DFT results

| Formula | Symmetry | Method | Conventional cell volume [Å³] | Number of formula units Z |
|---|---|---|---|---|
| CaY2InC | P4/mmm | LDA | 114.0 | 1 |